| Formula | Symmetry | Method | Frequency ω of the strongest infrared-active mode [cm⁻¹] | Absolute infrared intensity of the most intense band [km/mol] | Total IR intensity [km/mol] | ω_LO,max [cm⁻¹] |
|---|---|---|---|---|---|---|
| Ba2Cu3VS6 | C2/c | r2SCAN | 487 | 474 | 2764 | 499 |
| Ca2YSbO6 | Pc | r2SCAN | 384 | 730 | 7340 | 715 |
| ZnSiAsP | I212121 | r2SCAN | 450 | 253 | 1072 | 480 |
| Y2FeCrO6 | P2_1/c | r²SCAN+U and HSE06 | 413 | 1132 | 9682 | 697 |
| ilmenite-type ZnSiO3 | - | r2SCAN | 578 | 2370 | 4103 | 918 |
| SrZrSi2O7 | C2 | r2SCAN | 936 | 2237 | 10679 | 1087 |
| Pb4TiO6 | Cc | r2SCAN | 607 | 1433 | 10036 | 767 |
| MgMo2O2(PO4)2 | P1 | r²SCAN+U and HSE06 | 555 | 2920 | 17749 | 1209 |
| CuH10C10P2O2I | C2 | r²SCAN+rVV10 and r²SCAN | 3537 | 1082 | 4243 | 3554 |
| Bi4Te3S3 | R3m | r²SCAN+rVV10 and r²SCAN | 84 | 4818 | 7946 | 239 |
| Y3GeO7 | C222_1 | r²SCAN and HSE06 | 301 | 1446 | 8912 | 733 |
| WCl6 | P-3m1 | r²SCAN+rVV10 and r²SCAN | 341 | 874 | 1765 | 407 |
| SrVF7 | P2_1/m | r2SCAN | 511 | 687 | 3025 | 731 |
| MoO3 | Pc | r²SCAN+rVV10 and r²SCAN | 645 | 1355 | 7402 | 1022 |
| HoBi2O4Cl | P4/mmm | r2SCAN | 277 | 4083 | 6726 | 555 |
| Ba3Tm2O5Cl2 | I4/mmm | r2SCAN | 230 | 2578 | 7211 | 739 |
| HfP2S6 | R3 | r²SCAN+rVV10 and r²SCAN | 568 | 1517 | 3940 | 606 |
| K2CaZr(C2O4)4·8H2O | I-4 | r²SCAN+rVV10 and r²SCAN | 1694 | 5625 | 35275 | 3665 |
| phoenicochroite (Pb2CrO5) | - | r2SCAN | 877 | 1282 | 6367 | 956 |
| orthoferrite EuFeO3 | Pnma | PBEsol+U | 332 | 755 | 5375 | 615 |
| Sb2TeSe2 | R-3m | r²SCAN+rVV10 and r²SCAN | 49 | 4440 | 4795 | 185 |
| BaCu2GeSeS3 | P1 | r2SCAN | 372 | 271 | 1529 | 393 |
| Mn2In2O7 | Fd-3m | r²SCAN+U and HSE06 | 468 | 6466 | 11752 | 734 |
| Nd3NiAlS7 | P6_3 | r²SCAN and HSE06 | 206 | 937 | 5618 | 495 |
| InGaWO6 | P-31c | r2SCAN | 258 | 2809 | 10279 | 761 |
| molybdenite (MoS2) | P6_3/mmc | r²SCAN+rVV10 and r²SCAN | 384 | 36.7 | 40.8 | 471 |
| Ba2Ag2TeSeF2 | P4mm | r2SCAN | 255 | 588 | 1823 | 325 |
| CsBe2(BO3)F2 | R32 | r2SCAN | 738 | 2066 | 5665 | 1380 |
| SrLu2O4 | Pnma | r2SCAN | 264 | 1794 | 5205 | 624 |
| CaAl2P2 | P63/mmc | r2SCAN | 361 | 1821 | 2805 | 424 |
| VO | Pmmn | r²SCAN+U and HSE06 | 462 | 394 | 1095 | 636 |
| Ag2CdSnSe2S2 | Fmm2 | r²SCAN+rVV10 and r²SCAN | 317 | 353 | 1607 | 337 |